B20 RuGe (space group P2<sub>1</sub>3); DFT (r2SCAN); mean atomic volume: 14 A^3/atom
SnAg<sub>2</sub>BaSb<sub>2</sub> (space group P-3m1); r2SCAN+rVV10; ρ × λ (worst axis): 256 ×10⁻¹⁶ Ω m²
Li4CrSbO6 (space group C2); r2SCAN+U; Cr–O nearest-neighbor distance: 1.99 Å; Sb–O nearest-neighbor distance: 1.99 Å; Li–O nearest-neighbor distance: 2.06 Å
C6H18N2O6P2 (space group P21/c); r2SCAN+rVV10; avg. Bader charge (C): 0.06 e; avg. Bader charge (H): 0.20 e; avg. Bader charge (P): 3.68 e; avg. Bader charge (O): -1.52 e; avg. Bader charge (N): -1.10 e